DFT results

According to DFT-LDA, CaPtSn (P4/nmm) (remark: doubtful: it includes the strain energy of another functional's geometry) has a formation energy of -0.78 eV per atom.
According to revTPSS, orthorhombic PbCl2 has a formation energy of -1.17 eV per atom. In experiments on it, the formation enthalpy is -1.242 eV/atom (PbCl2 structure).